{"formula": "MoAl3Cu2", "sg": "Imm2", "xc": "HISS", "remark": "doubtful: the cell and its end members may not have kept one structure", "mixing enthalpy with respect to R32 MoAl5 and R32 MoCu5 [meV per atom]": -198.8}